DFT results

* triclinic W$_{2}$MgLi$_{2}$O$_{8}$ (P-1, #2): DFT (r2SCAN) unit cell volume 135.5 Å³, number of atoms in the cell 13
* monoclinic Al$_{3}$AgY$_{2}$ (Cm, #8): DFT (r2SCAN) unit cell volume (12 atoms) 255.8 Å³
* monoclinic Y$_{2}$Si$_{2}$O$_{7}$ (Cm, #8): DFT (r2SCAN) unit cell volume 301.2 Å³, number of atoms in the cell 22
* orthorhombic Hf$_{2}$BiScBa$_{2}$O$_{9}$ (Cmmm, #65): hybrid DFT (HSE06) unit cell volume (Z = 2) 420.2 Å³
* tetragonal LaSbTe (P4/nmm, #129): DFT (LDA) unit cell volume (Z = 2) 175.9 Å³
* RbPSe3 (Immm): PET-OMat-S (machine-learned potential) unit cell volume (Z = 4) 682.4 Å³
* orthorhombic SnInPd$_{2}$Ni$_{4}$ (Amm2, #38): DFT (r2SCAN) unit cell volume (Z = 2) 221.0 Å³, volume per atom 13.81 Å³
* rhombohedral ReSc$_{2}$ (R-3m, #166): DFT (r2SCAN) unit cell volume (hexagonal axes, 117 atoms) 2421 Å³
* trigonal V$_{2}$ZrBaO$_{8}$ (P-3m1, #164): hybrid DFT (HSE06) unit cell volume (12 atoms) 200.4 Å³
* GeTe (Pnma): r2SCAN+rVV10 unit cell volume (8 atoms) 227.4 Å³, volume per atom 28.43 Å³
* Pd5PtGa2 (I4/mmm): DFT-PBE unit cell volume 242.0 Å³, number of formula units Z 2
* monoclinic Sn$_{7}$S$_{2}$Se$_{5}$ (C2/m, #12): PET-MAD-S 1.6 (machine-learned potential) unit cell volume 746.2 Å³, number of formula units Z 2
* hexagonal Nb$_{2}$WC$_{2}$Si (P6$_{3}$/mmc, #194): SCAN+rVV10 unit cell volume (Z = 2) 150.5 Å³
* cubic In$_{2}$O (Pn-3m, #224): PET-OMAD-S (machine-learned potential) unit cell volume 128.6 Å³, number of atoms in the cell 6
* trigonal ordered Hf$_{0.5}$Zr$_{0.5}$S$_{1.5}$Te$_{0.5}$ (P3m1, #156): HSE06+D3(BJ) unit cell volume 137.5 Å³, number of atoms in the cell 6, volume per atom 22.91 Å³
* tetragonal InAgZn (P4/nmm, #129): DFT-PBEsol unit cell volume (Z = 2) 109.5 Å³
* cubic YB$_{6}$ (Pm-3m, #221): AM05 unit cell volume (7 atoms) 67.77 Å³, volume per atom 9.681 Å³
* monoclinic Mo$_{5}$Nb$_{2}$ (C2/m, #12): DFT-PBEsol unit cell volume (14 atoms) 222.4 Å³, volume per atom 15.89 Å³
* orthorhombic PtCaSi$_{3}$ (Cmmm, #65): DFT (r2SCAN) unit cell volume 368.9 Å³, number of formula units Z 4
* triclinic Sc$_{3}$O$_{5}$ (P1, #1): DFT (r2SCAN) unit cell volume 977.6 Å³, number of atoms in the cell 80
* LaLuCl2Br4 (C2): rev-vdW-DF2 unit cell volume (Z = 2) 554.5 Å³
* trigonal Al$_{2}$PAs (P3m1, #156): DFT-PBEsol unit cell volume 259.9 Å³, number of formula units Z 3
* Pb4Cu4TeSSe4 (P-1, No. 2): DFT-PBEsol unit cell volume 316.4 Å³, number of formula units Z 1
* orthorhombic Al$_{3}$AsSb$_{2}$ (Imm2, #44): DFT-PBEsol unit cell volume (12 atoms) 323.1 Å³, volume per atom 26.92 Å³
* rhombohedral NbAcRa$_{2}$O$_{6}$ (R3, #146): r2SCANh unit cell volume (hexagonal axes, Z = 3) 536.1 Å³
* tetragonal GaPu (I4/mmm, #139): SevenNet-0 (machine-learned potential) (remark: doubtful) unit cell volume (16 atoms) 362.5 Å³
* tetragonal PtOsCaSi$_{2}$ (I-4m2, #119): DFT (LDA) unit cell volume (Z = 2) 163.4 Å³
* In2GaAlSe6 (R3): DFT-PBEsol unit cell volume (hexagonal axes) 692.1 Å³, number of atoms in the cell 30, volume per atom 23.07 Å³
* AgSc4AlSe8 (P-42m): DFT-PBEsol unit cell volume 384.9 Å³, number of formula units Z 1
* CdGeO3 (R-3c): PET-OMAD-S (machine-learned potential) unit cell volume (hexagonal axes) 311.0 Å³, number of formula units Z 6
* hexagonal ZnSe: PBE+D3(BJ) unit cell volume (4 atoms) 90.45 Å³, volume per atom 22.61 Å³
* orthorhombic MnCrW (Imma, #74): DFT (r2SCAN) unit cell volume (Z = 4) 150.0 Å³, volume per atom 12.50 Å³